DFT results

| Compound | Space group | System | Functional | Remark | Result | experiment |
|---|---|---|---|---|---|---|
| In (101)/SrMoO4 (112) stack | - | - | r2SCAN+rVV10 | this method failed a lab check: a work of adhesion's change between two substrates | ideal work of separation 0.47 J/m^2; effective work of adhesion min(W_sep, 2γ_metal) 0.47 J/m^2; angle of contact 95 ° | - |
| CrB/AlN (10-10) | - | - | DFT (r2SCAN) | - | specific interface energy γi 3.57 J/m^2 | - |
| C10H16B2Cl6P2 | Cmc2_1 | - | r2SCAN+rVV10 | - | per-atom electron population of the occupied C(2p) states 3.3; per-atom electron population of the occupied H(1s) states 0.6; hydrogen 1s band centre (filled states only, valence band top at zero) -4.49 eV; per-atom electron population of the occupied B(2p) states 2.2; per-atom electron population of the occupied P(3p) states 2.7; per-atom electron population of the occupied Cl(3p) states 5.3 | - |
| ordered Sn0.5Ge0.5Se | Pmn2_1 | temperature: 300 K | r2SCAN+rVV10 | - | median mean free path of heat-carrying phonons 15 nm; median phonon group velocity (heat-carrying modes) 1.5 km s⁻¹; thermal-conductivity-weighted median phonon lifetime 10 ps | - |
| PtPdGe4 | P4/mmm | - | PET-OMAD-S (machine-learned potential) | - | atomic volume 17.9 Å³/atom | - |
| Sr3Rh3P2 | Pnma | - | DFT (r2SCAN) | - | mean atoms-in-molecules (AIM) basin volume for Sr 18.8 Å³; mean atoms-in-molecules (AIM) basin volume for Rh 24.4 Å³; mean atoms-in-molecules (AIM) basin volume for P 19.8 Å³ | - |
| Mg2Al2Se3S2 | P-3m1 | - | r2SCAN+rVV10 and r2SCAN | - | band center of the strongest IR absorption 296 cm^-1; intensity of the strongest IR band 1415 km/mol; IR intensity summed over all modes 3611 km/mol; max. polar LO freq. 578 cm^-1 | - |
| PbPo | Fm-3m | temperature: 300 K | r2SCAN+rVV10 | - | median mean free path of heat-carrying phonons 5.5 nm; median phonon group velocity (heat-carrying modes) 1.6 km s⁻¹; thermal-conductivity-weighted median phonon lifetime 3.1 ps | - |
| Zr4N | Cmce | (110) surface, ending in half a plane of N over 2 Zr | DFT (r2SCAN) | - | work function Φ 3.37 eV | - |
| Mn2AlSi(1 1 2) surface | I4/mmm | - | DFT (r2SCAN) | on (112), next to Al and Mn | adsorption energy ΔE_ads of H2 dissociated into neighboring fragments, calculated with r2SCAN -0.55 eV | - |
| Sr3Pt4Al4 | Cmcm | - | DFT (r2SCAN) | - | worst-axis ρ0λ 31.0 ×10⁻¹⁶ Ω m² | - |
| LaIr6Sn4 | P-6m2 | - | DFT (r2SCAN) | - | DOS at the Fermi level 0.38 per eV per atom | - |
| TaON | C2/m | positive charge carriers (holes) | HSE06 + spin-orbit coupling | - | (S²σ/τ)_max at T = 300 K 19 ×10¹⁰ W/(m K² s); (S²σ/τ)_max at T = 600 K 25 ×10¹⁰ W/(m K² s); (S²σ/τ)_max at T = 900 K 26 ×10¹⁰ W/(m K² s) | - |
| InBi | P4/nmm | - | r2SCAN+rVV10 | - | axial thermal expansivity (1/a)(da/dT) at 300 K 25.0 ppm/°C; axial thermal expansivity (1/b)(db/dT) at 300 K 25.0 ppm/°C; αc(300 K) -11.2 ppm/°C | linear thermal expansion coefficient 61 10⁻⁶/K (B10 tetragonal, in the basal plane, 293 K), linear thermal expansion coefficient -86 10⁻⁶/K (along c, 300 K) |
| Pd3S | Cmcm | - | isotropic Eliashberg theory in r2SCAN | - | superconducting critical temperature Tc from the isotropic Eliashberg equations 0.0 K | - |
| Hf2TaSe6 | C2/m | - | r2SCAN+rVV10 | - | Hf-site Vzz -8.54 ×10²¹ V/m²; η of the EFG at Hf 0.33; Hf NQCC (absolute value) 696 MHz; highest NQR transition frequency for Hf 147 MHz; Ta-site Vzz -14.2 ×10²¹ V/m²; η of the EFG at Ta 0.58 | - |
| YCu3(OH)6Cl3 | P-3m1 | temperature: 300 K | DFT (r2SCAN) | - | lattice thermal conductivity κL 2.3 W/(m·K); kL (no isotope scattering) 2.3 W/(m·K); lattice thermal conductivity at a grain size of 100 nm 1.9 W/(m·K); lattice thermal diffusivity 1.0 mm²/s; isochoric volumetric heat capacity 2.31 MJ/(m³ K) | - |
| monoclinic ZrO2 | P21/c | Nb on Zr's site | DFT (r2SCAN) | - | transition level ε(+1/0) measured from the VBM 3.23 eV; transition level ε(0/−1) measured from the VBM 3.72 eV | - |
| Fd-3m TiW(100) [bcc (100)] on P4mm PbTiO3(100) | - | - | r2SCAN+rVV10 | this method failed a lab check: work of separation | ideal work of separation 2.87 J/m^2 | - |
| P2Se3 | P21/c | - | r2SCAN+rVV10 | - | ΔHf -0.07 eV/atom | - |
| La2AgZn7 | P-4m2 | - | DFT (r2SCAN) | - | intraband plasma frequency 4.10 eV; r.m.s. Fermi speed 3.87 ×10⁵ m/s; ρ0 × λ 13.1 ×10⁻¹⁶ Ω m²; lowest Drude plasma frequency 3.33 eV; largest principal plasma frequency 4.43 eV; resistivity–mean free path product along the best axis 11.1 ×10⁻¹⁶ Ω m² | - |
| CrNi5 | P4/mmm | - | DFT (PBEsol) | - | ΔHf 0.01 eV/atom | - |
| ZrPtGa5 | P4/mmm | - | DFT (PBEsol) | - | bulk modulus 115 GPa | - |
| Mn2IrCo2PdGa2 | P-4m2 | (001)-plane biaxial strain: +2.4% | PBEsol+DMFT | - | maximum PM-phase persistent d-shell moment 3.689 μB; max. instantaneous d moment 3.828 μB | - |